HSE06 + SOC predicts that electrons in the conduction band of Ti(CO<sub>3</sub>)<sub>2</sub> (titanium(IV) carbonate) (space group P2<sub>1</sub>/c) has a 600 K Seebeck coefficient when doped to 1e+18 carriers per cubic centimeter of -580 μV K⁻¹, a 600 K Seebeck coefficient when doped to 1e+19 carriers per cubic centimeter of -383 μV K⁻¹, a 600 K Seebeck coefficient when doped to 1e+20 carriers per cubic centimeter of -196 μV K⁻¹ and a 600 K Seebeck coefficient when doped to 1e+21 carriers per cubic centimeter of -69 μV K⁻¹.

r2SCAN + SOC predicts that electrons in stibnite Sb2S3 (space group Pnma) has a 600 K Seebeck coefficient when doped to 1e+18 carriers per cubic centimeter of -607 μV K⁻¹, a 600 K Seebeck coefficient when doped to 1e+19 carriers per cubic centimeter of -409 μV K⁻¹, a 600 K Seebeck coefficient when doped to 1e+20 carriers per cubic centimeter of -213 μV K⁻¹ and a 600 K Seebeck coefficient when doped to 1e+21 carriers per cubic centimeter of -49 μV K⁻¹.

HSE06 + SOC gives electrons in the conduction band of Bi<sub>2</sub>SiO<sub>5</sub> (bismuth metasilicate) (space group C2/c) a 600 K Seebeck coefficient when doped to 1e+18 carriers per cubic centimeter of -676 μV K⁻¹, a 600 K Seebeck coefficient when doped to 1e+19 carriers per cubic centimeter of -478 μV K⁻¹, a 600 K Seebeck coefficient when doped to 1e+20 carriers per cubic centimeter of -282 μV K⁻¹ and a 600 K Seebeck coefficient when doped to 1e+21 carriers per cubic centimeter of -97 μV K⁻¹.

HSE06 + SOC predicts that hole-type charge carriers in PRuS (space group P2<sub>1</sub>/c) has a 600 K Seebeck coefficient when doped to 1e+18 carriers per cubic centimeter of 647 μV K⁻¹, a 600 K Seebeck coefficient when doped to 1e+19 carriers per cubic centimeter of 450 μV K⁻¹, a 600 K Seebeck coefficient when doped to 1e+20 carriers per cubic centimeter of 262 μV K⁻¹ and a 600 K Seebeck coefficient when doped to 1e+21 carriers per cubic centimeter of 124 μV K⁻¹.